Simulation summary

crystal & symmetry & case & method & remark & result & lab value \\
\hline
Pd$_{2}$BiSe$_{3}$ & P-3m1 & - & r2SCAN & - & orbital-resolved DOS at E$_{F}$ for Bi 6s (eV⁻¹ per Bi atom) 0.032; orbital-resolved DOS at E$_{F}$ for Bi 6p (eV⁻¹ per Bi atom) 0.61; orbital-resolved DOS at E$_{F}$ for Pd 4d (eV⁻¹ per Pd atom) 0.42; orbital-resolved DOS at E$_{F}$ for Se 4p (eV⁻¹ per Se atom) 0.34 & - \\
ScAgCuGa & F-43m & - & PBEsol & - & highest phonon frequency at q = 0 for the cell used in the calculation 237.1 cm⁻¹; ν$_{VRH}$ 0.392 & - \\
Al$_{3}$AuCa$_{3}$ & C2/m & - & r2SCAN & - & unscreened Drude plasma energy 3.29 eV; lowest principal unscreened plasma frequency 2.49 eV; lowest plasmon frequency 11.84 eV; plasmonic quality factor −ε$_{1}$/ε$_{2}$ at 633 nm 0.52; solar-weighted absorptance of an optically thick sample 39 %; luminous transmittance of a 10 nm thick film 35 % & - \\
CdAuCuSiTe$_{4}$ & I-4 & - & sX-LDA & - & ΔE$_{mix}$ vs. I-42m Cu$_{2}$CdSiTe$_{4}$ and I-42m Au$_{2}$CdSiTe$_{4}$ -0.792 meV per atom & - \\
ZnMg$_{2}$Se$_{2}$S & Cmc2$_{1}$ & sulfur antisite on the selenium site (S$_{Se}$), in the growth that favours it most & r2SCAN with HSE06 band edges & - & formation energy at the VBM for charge state +1 -0.01 eV; formation energy at the VBM for charge state 0 0.13 eV & - \\
LiNa$_{2}$Br$_{3}$ & Immm & - & r2SCAN+rVV10 & - & hole effective mass along the a axis 1.4 m₀; hole effective mass along b 2.2 m₀; c-axis hole effective mass 4.1 m₀ & - \\
La$_{3}$B$_{2}$N$_{5}$ & P2$_{1}$/c & neutral vacant nitrogen site (Va$_{N}$), site 4e at 0.05 0.24 0.88, N-rich & r2SCAN & - & ΔE$_{f}$ without atomic relaxation 3.60 eV & - \\
MgZn2S3 & Imm2 & at 600 K & r2SCAN & - & median heat-carrier MFP 100 nm; median v$_{g}$ of heat-carrying phonons 2.9 km/s; median τ of heat-carrying phonons 31 ps & - \\
ReBi$_{2}$CuO$_{6}$ & C2/m & - & HSE06 & - & ΔH$_{f}$ -1.1 eV atom⁻¹ & - \\
SbB2O4F & P32 & - & r2SCAN & - & EFG tensor eigenvalue V$_{zz}$ for Sb -24.6 ×10²¹ V/m²; η$_{Q}$(Sb) 0.15; abs(C$_{Q}$) for Sb 323 MHz; position of the highest-frequency peak in the antimony NQR spectrum 96.5 MHz; EFG tensor eigenvalue V$_{zz}$ for F 14.5 ×10²¹ V/m²; η$_{Q}$(F) 0.17 & - \\
C15H18ClF2NO & C2 & - & r2SCAN+SOC & - & energy separation of the spin-split valence bands 16 meV; conduction-band spin splitting 0.00 meV & - \\
PrSiP$_{3}$ & Pna2$_{1}$ & - & r2SCAN shifted to the HSE06 gap & - & index of refraction along a at a wavelength of 589 nm 3.78; RI at 589 nm (along b) 3.88; RI at 589 nm (along c) 3.98 & - \\
SrTlSBr & R3m & - & r2SCAN+rVV10 & - & ab-plane hole mass 1.3 m₀; c-axis hole effective mass 0.45 m₀ & - \\
Mg5MnSe6 & C2/m & - & r2SCAN & - & ⟨μ$_{spin}$(Mn)⟩ including induced moments 5 Bohr magnetons & - \\
Sn3S5Te & P31m & - & vdW-DF-C09 & doubtful: it relaxed to a cell whose proportions differ from the given one's by over 8% & ΔH$_{f}$ -0.6 eV atom⁻¹ & - \\
In$_{4}$AuS$_{3}$ & Pmmn & - & r2SCAN+rVV10 & - & Au 5d electron count per atom (filled states) 9.6; centroid of the occupied Au 5d PDOS (E$_{F}$ = 0) -4.95 eV; In 5s electron count per atom (filled states) 1.3; centroid of the occupied In 5s PDOS (E$_{F}$ = 0) -5.35 eV; In 5p electron count per atom (filled states) 1.6; S 3p electron count per atom (filled states) 4.6 & - \\
diamond (C) & - & (111) surface, 6.2 Å film, hydrogen-capped & r2SCAN & - & calculated lowest direct bandgap 3.323 eV & bulk C (diamond, Fd-3m): smallest direct gap 7.02 eV (single crystal, 295 K, reflectance) \\
ZnIrCoTa & F-43m & - & r2SCAN+SOC & - & orbital moment μ$_{L}$ of Co for b-axis magnetisation 0.054 Bohr magnetons; μ$_{orb}$ of Co (spins ∥ a) 0.048 Bohr magnetons & - \\
MgNa$_{2}$GeO$_{4}$ (010) & Pc & - & r2SCAN & - & surface ionization energy 5.3 eV & - \\
CuAgF$_{3}$ & P6$_{3}$/mmc & - & r2SCAN+U & - & average volume per atom 14 Å^3/atom & - \\
AuHf$_{3}$N & Pm-3m & - & rVV10 & without LO-TO splitting & top zone-centre optical mode 555 cm⁻¹ & - \\
Ca$_{3}$SeO$_{10}$Te$_{2}$ & P2$_{1}$ & - & r2SCAN & - & E_above_hull 21 meV per atom; E$_{coh}$ per atom 4.63 eV atom⁻¹; D$_{calc}$ 4.08 g/cc; formation energy with SOC -2.014 eV atom⁻¹ & - \\
Ba2AlNbO6 & Fm-3m & at 1.5 GPa & PBEsol & - & average volume per atom 12 Å^3/atom & - \\
Zr$_{3}$SeS$_{5}$ & R3 & - & rev-vdW-DF2 & doubtful: it includes the strain energy of another functional's geometry & ΔH$_{f}$ -1.7 eV atom⁻¹ & - \\
Fm-3m KI(100) on Pnna GeAsSe(001) & - & - & r2SCAN+rVV10 & - & separation work 0.21 J m-2; shortest distance across the interface 3.77 Å; interface dipole barrier -0.13 eV & - \\
Pt(111) on NiTiO$_{3}$(0001) & - & - & r2SCAN+rVV10 & this method failed a lab check: work of separation & separation work 1.59 J m-2 & - \\
HfLu$_{4}$Ge$_{3}$O$_{14}$ & R-3m & - & r2SCAN & - & compression modulus 217 GPa & - \\
ZnTe & F-43m & - & r2SCAN+rVV10 & - & average phonon frequency of the Zn atoms 140 cm⁻¹; average phonon frequency of the Te atoms 117 cm⁻¹ & - \\
TaC(100) on Cu$_{3}$PSe$_{4}$(010) & - & - & r2SCAN+rVV10 & - & shortest distance across the interface 1.96 Å; interface dipole barrier -1.12 eV & - \\
TiCd & P-6m2 & on the lattice of MgTi & PBEsol & doubtful: two programs disagree under PBEsol & ħω_p,c 0.901 eV; (ρλ)_c 171.2 10⁻¹⁶ Ω m² & - \\
AuCuTi & P6/mmm & 2 + 2 superlattice & SCAN+rVV10 & - & mean density of states in a window of roughly ±0.4 eV centred on E$_{F}$ 0.657 states/eV per atom & - \\
BaWP$_{2}$O$_{8}$ & C2/m & - & r2SCAN+U shifted to the HSE06 gap & - & refractive index n at 7° from [010] (λ = 589 nm) 1.80; RI at 589 nm (25° from the c axis) 1.81; refractive index for 589 nm light polarised at an angle of 29° to the a-axis 1.87 & - \\